First-principles data

Crystal & Space group & Functional & Result \\
\hline
Mn$_2$ZrTiO$_6$ & R3 & SevenNet-l3i5 (machine-learned potential) & volume of the unit cell (hexagonal axes) 359.5 Å³; number of formula units Z 3; volume per atom 11.98 Å³ \\
monoclinic copper difluoride & P2$_1$/c & PET-MAD-S 1.6 (machine-learned potential) & volume of the unit cell (6 atoms) 68.60 Å³ \\
beta-bismuth iron oxide & Pnma & r2SCAN+U & volume of the unit cell (20 atoms) 240.4 Å³ \\
InAlN$_2$ & I$\bar{4}$2d & PET-MAD-S 1.6+D3(BJ) (machine-learned potential) & volume of the unit cell 201.8 Å³; number of formula units Z 4 \\